DFT results

formula & space group & theory & cell volume V [Å³] & number of atoms in the cell \\
\hline
Fe6Zr4Ge7 & Im-3m & DFT-PBEsol & 499.8 & 34 \\